Simulation summary

Calculations on La<sub>4</sub>RuN (C2/m, #12) with r2SCAN+rVV10 yield an energy above the convex hull of 94 meV atom⁻¹, an atomisation energy per atom of 5.34 eV atom⁻¹, a DOS at E<sub>F</sub> of 0.67 per eV per atom, a bare Sommerfeld coefficient of 9.48 mJ/(mol K²) and a volumetric mass density of 6.38 g/cm^3. Calculations on cation-ordered orthorhombic zinc titanium nitride (ZnTiN2) (element: Zn) with r2SCAN, harmonic, at constant volume yield a harmonic phonon specific heat C<sub>ph</sub> at 298 K using the r2SCAN functional of 73.2 J/(mol K). With r2SCAN meta-GGA, we obtain for Re2P (Pnma) an energy above the convex hull of 0.0 meV atom⁻¹, an atomisation energy per atom of 6.46 eV atom⁻¹, a DOS at E<sub>F</sub> of 0.42 per eV per atom, a bare Sommerfeld coefficient of 2.97 mJ/(mol K²), a volumetric mass density of 16.37 g/cm^3 and a formation energy E<sub>f</sub> calculated with spin–orbit coupling (SOC) of -0.270 eV atom⁻¹. When it is measured, the density is 16.387 g/cm³ (X-ray). With r2SCAN+rVV10, we obtain for CsAuAmSe<sub>3</sub> (Cmcm, #63) an energy above the convex hull of 35 meV atom⁻¹, an atomisation energy per atom of 3.76 eV atom⁻¹, a DOS at E<sub>F</sub> of 0.39 per eV per atom, a bare Sommerfeld coefficient of 5.46 mJ/(mol K²), a volumetric mass density of 7.54 g/cm^3 and a formation energy E<sub>f</sub> calculated with spin–orbit coupling (SOC) of -1.230 eV atom⁻¹. With r2SCAN+rVV10, we obtain for Cs3In2I7 (I4/mmm) an energy above the convex hull of 25 meV atom⁻¹, an atomisation energy per atom of 2.68 eV atom⁻¹, a DOS at E<sub>F</sub> of 0.15 per eV per atom, a bare Sommerfeld coefficient of 4.4 mJ/(mol K²), a volumetric mass density of 4.51 g/cm^3 and a formation energy E<sub>f</sub> calculated with spin–orbit coupling (SOC) of -1.183 eV atom⁻¹. Calculations on FeCd<sub>3</sub>In<sub>8</sub>Sn<sub>4</sub>As<sub>16</sub> (I-4m2, #119) with a learned potential, harmonic, at constant volume, without any electrons' part, on a structure that the potential relaxed and DFT didn't yield a harmonic heat capacity at 298 K by a learned potential of 755 J/(mol K). Calculations on LaNi<sub>4</sub>Sn<sub>6</sub> (Fmm2, #42) with r2SCAN meta-GGA yield an energy above the convex hull of 104 meV atom⁻¹, an atomisation energy per atom of 4.10 eV atom⁻¹, a DOS at E<sub>F</sub> of 0.47 per eV per atom, a bare Sommerfeld coefficient of 12.2 mJ/(mol K²), a volumetric mass density of 8.25 g/cm^3 and a formation energy E<sub>f</sub> calculated with spin–orbit coupling (SOC) of -0.276 eV atom⁻¹. With r2SCAN+rVV10, we obtain for ordered Sr<sub>0.5</sub>Ca<sub>0.5</sub>Sb<sub>2</sub> (Pm, #6) an energy above the convex hull of 3 meV atom⁻¹, an atomisation energy per atom of 3.33 eV atom⁻¹, a DOS at E<sub>F</sub> of 0.13 per eV per atom, a bare Sommerfeld coefficient of 0.93 mJ/(mol K²), a volumetric mass density of 5.61 g/cm^3 and a formation energy E<sub>f</sub> calculated with spin–orbit coupling (SOC) of -0.773 eV atom⁻¹. Calculations on a Co<sub>5</sub>Se<sub>8</sub>(001) slab (F-43m, #216) (4.8 Å film) with PBEsol+DMFT yield a Sommerfeld coefficient γ of 23.07 mJ/(mol K²). Calculations on YZr<sub>4</sub>Rh<sub>5</sub> (P4/mmm, #123) with r2SCAN meta-GGA yield an energy above the convex hull of 45 meV atom⁻¹, an atomisation energy per atom of 6.23 eV atom⁻¹, a DOS at E<sub>F</sub> of 0.72 per eV per atom, a bare Sommerfeld coefficient of 16.9 mJ/(mol K²) and a volumetric mass density of 8.82 g/cm^3. With r2SCAN meta-GGA, we obtain for Hf<sub>2</sub>Ru<sub>3</sub>Ir<sub>3</sub> (Pmmm, #47) an energy above the convex hull of 103 meV atom⁻¹, an atomisation energy per atom of 7.16 eV atom⁻¹, a DOS at E<sub>F</sub> of 1.07 per eV per atom, a bare Sommerfeld coefficient of 20.08 mJ/(mol K²), a volumetric mass density of 16.87 g/cm^3 and a formation energy E<sub>f</sub> calculated with spin–orbit coupling (SOC) of -0.543 eV atom⁻¹. With PBEsol+DMFT, we obtain for a V<sub>2</sub>RhC(11-20) slab (P6<sub>3</sub>/mmc, #194) (4.2 Å film) a Sommerfeld coefficient γ of 11.524 mJ/(mol K²). Calculations on ScTi3Co2 (Pmc21) with r2SCAN meta-GGA yield an energy above the convex hull of 140 meV atom⁻¹, an atomisation energy per atom of 4.72 eV atom⁻¹, a DOS at E<sub>F</sub> of 1.02 per eV per atom, a bare Sommerfeld coefficient of 14.40 mJ/(mol K²) and a volumetric mass density of 5.39 g/cm^3. With r2SCAN meta-GGA, we obtain for La<sub>2</sub>ScPd<sub>9</sub> (P4/mmm, #123) an energy above the convex hull of 9 meV atom⁻¹, an atomisation energy per atom of 4.89 eV atom⁻¹, a DOS at E<sub>F</sub> of 0.25 per eV per atom, a bare Sommerfeld coefficient of 7.1 mJ/(mol K²) and a volumetric mass density of 10.08 g/cm^3. With r2SCAN meta-GGA, we obtain for SrAg2Zn3 (P6/mmm) an energy above the convex hull of 20 meV atom⁻¹, an atomisation energy per atom of 2.21 eV atom⁻¹, a DOS at E<sub>F</sub> of 0.44 per eV per atom, a bare Sommerfeld coefficient of 6.24 mJ/(mol K²) and a volumetric mass density of 7.06 g/cm^3. Calculations on Cu<sub>2</sub>MnAlTe<sub>4</sub> (I-42m, #121) with r2SCAN+rVV10 yield a phonon contribution to the entropy (T = 50 K) of 55.2 J/(mol K), a phonon contribution to the entropy (T = 100 K) of 131.2 J/(mol K), a phonon contribution to the entropy (T = 200 K) of 243.2 J/(mol K), a phonon contribution to the entropy (T = 298 K) of 317.6 J/(mol K), a phonon contribution to the entropy (T = 600 K) of 453.6 J/(mol K) and a phonon contribution to the entropy (T = 1000 K) of 554.4 J/(mol K). Calculations on TaNb<sub>14</sub>In (P4/mmm, #123) with r2SCAN meta-GGA yield an energy above the convex hull of 16 meV atom⁻¹, an atomisation energy per atom of 6.29 eV atom⁻¹, a DOS at E<sub>F</sub> of 1.12 per eV per atom, a bare Sommerfeld coefficient of 42.4 mJ/(mol K²), a volumetric mass density of 9.08 g/cm^3 and a formation energy E<sub>f</sub> calculated with spin–orbit coupling (SOC) of -0.018 eV atom⁻¹. Calculations on Pd<sub>3</sub>AuB (C2/m, #12) with r2SCAN meta-GGA yield an energy above the convex hull of 32 meV atom⁻¹, an atomisation energy per atom of 4.58 eV atom⁻¹, a DOS at E<sub>F</sub> of 0.32 per eV per atom, a bare Sommerfeld coefficient of 3.75 mJ/(mol K²), a volumetric mass density of 12.27 g/cm^3 and a formation energy E<sub>f</sub> calculated with spin–orbit coupling (SOC) of -0.190 eV atom⁻¹. Calculations on Zr<sub>3</sub>Zn<sub>3</sub>Al<sub>2</sub> (Cmcm, #63) with r2SCAN meta-GGA yield an energy above the convex hull of 52 meV atom⁻¹, an atomisation energy per atom of 4.00 eV atom⁻¹, a DOS at E<sub>F</sub> of 0.60 per eV per atom, a bare Sommerfeld coefficient of 11.36 mJ/(mol K²) and a volumetric mass density of 6.07 g/cm^3. Calculations on Co<sub>3</sub>Pd<sub>5</sub> (P4/mmm, #123) with r2SCAN meta-GGA yield an energy above the convex hull of 23 meV atom⁻¹, an atomisation energy per atom of 4.34 eV atom⁻¹, a DOS at E<sub>F</sub> of 0.79 per eV per atom, a bare Sommerfeld coefficient of 14.88 mJ/(mol K²) and a volumetric mass density of 10.81 g/cm^3. With r2SCAN meta-GGA, we obtain for ordered Ca<sub>3</sub>Mg<sub>0.5</sub>Zn<sub>0.5</sub> (I4/mmm, #139) an energy above the convex hull of 36 meV atom⁻¹, an atomisation energy per atom of 2.01 eV atom⁻¹, a DOS at E<sub>F</sub> of 0.94 per eV per atom, a bare Sommerfeld coefficient of 8.88 mJ/(mol K²) and a volumetric mass density of 1.94 g/cm^3. With r2SCAN meta-GGA, we obtain for La<sub>2</sub>IrGe<sub>2</sub> (C2/m, #12) an energy above the convex hull of 19 meV atom⁻¹, an atomisation energy per atom of 5.48 eV atom⁻¹, a DOS at E<sub>F</sub> of 0.65 per eV per atom, a bare Sommerfeld coefficient of 7.65 mJ/(mol K²), a volumetric mass density of 8.56 g/cm^3 and a formation energy E<sub>f</sub> calculated with spin–orbit coupling (SOC) of -0.932 eV atom⁻¹. With PBEsol+DMFT, we obtain for a ZrRuFeSn(110) slab (F-43m, #216) (4.4 Å film) a Sommerfeld coefficient γ of 49.04 mJ/(mol K²). Calculations on Fe<sub>72</sub>Zr<sub>13</sub>Co<sub>6</sub>P<sub>9</sub> metallic glass with r2SCAN meta-GGA (remark: a learned potential made the glass) yield a S<sub>vib</sub> at T = 300 K of 3.61 k_B per atom and a zero-point energy of 36.5 meV atom⁻¹.